* Y4Sn2N (I4/mmm): HSE06 (remark: doubtful: it includes the strain energy of another functional's geometry) formation enthalpy -1.13 eV per atom
* Cs2Al2O(PO4)2 (P-1): r²SCAN single-crystal elastic constant C44 14.0 GPa, single-crystal elastic constant C55 25.0 GPa, single-crystal elastic constant C66 20.9 GPa, single-crystal elastic constant C14 0.1 GPa, single-crystal elastic constant C15 0.8 GPa, single-crystal elastic constant C16 2.2 GPa
* Co₄GeB (Pnma): r²SCAN volume per atom 10.3 Å³/atom
* KTi(HPO4)(PO4) (Pc): r2SCAN+U D_calc 2.64 g/cm^3, energy relative to competing phases 77 meV atom⁻¹
* NaIrF₆ (C2/m): r²SCAN energy above the ground-state hull 5 meV atom⁻¹, cohesive energy per atom 3.76 eV per atom, D_calc 4.27 g/cm^3, formation energy per atom including spin-orbit coupling -2.100 eV per atom
* Sc2SiGeSe6 (R3), -3% biaxial strain in the (0001) plane: HSE06+D3(BJ) theoretical band gap 1.51 eV
* CeRh3 (Pm-3m): BEEF-vdW net magnetization 0.00 Bohr magnetons per atom
* B1 PrAs: PBE0 formation enthalpy -1.77 eV per atom; vs lab value: formation enthalpy = -73.4 kcal/mol (NaCl structure)
* Rb₂NpF₆ (Cmcm): r²SCAN theoretical minimum direct band gap 1.61 eV, theoretical Eg^SOC 1.42 eV
* Gd₃CoNi (C2/m): r²SCAN N(EF) 0.79 per eV per atom
* Y₈C₃Se₃S (R3̄m): r²SCAN volume-specific absorption cross-section σ_abs/V of a small sphere in H₂O (400–700 nm) 16 μm²/μm³, volume-specific absorption cross-section σ_abs/V of a small sphere in H₂O (700–1350 nm) 9.2 μm²/μm³
* AuAsP₂O₈ (C2/m): r²SCAN b-axis hole effective mass 4.7 m0, m*h (3° off [101]) 7.9 m0
* NaSrMg (P3m1): r²SCAN D_calc 2.05 g/cm^3, cohesive energy per atom 1.55 eV per atom, density of states at the Fermi energy 0.627 per eV per atom
* SrLa₂Y (R3̄m): r²SCAN D_calc 4.65 g/cm^3
* P63/mmc Pt2B(0001) on Pm-3m NdHg(110): r2SCAN+rVV10 separation work 3.29 J/m^2, minimum distance across the interface d_min 2.73 angstrom, work function of Pt₂B minus that of NdHg 1.92 eV
* Sr₂SI₂ (P3̄m1): LDA lowest q = 0 optical phonon frequency ν_opt (minus sign if imaginary) 48.43 cm-1